Calculated properties

Within PBEsol, Ti2VSi2 [P4/mbm] is found to have a unit-cell volume of 141.7 Å³ and a number of formula units Z of 2.
V3Ti5 [P4/mmm, tetragonal] was studied in r2SCAN+SOC, where its unit-cell volume equals 125.5 Å³ and its number of atoms in the cell equals 8.
Within r2SCAN+U, IrNiO3 [P-1, triclinic] is found to have a unit-cell volume of 104.1 Å³ and a number of atoms in the cell of 10.
Within r2SCAN+rVV10, TlLuTe2 [R-3m] is found to have a unit-cell volume (hexagonal axes, Z = 3) of 398.3 Å³ and a volume per atom of 33.19 Å³.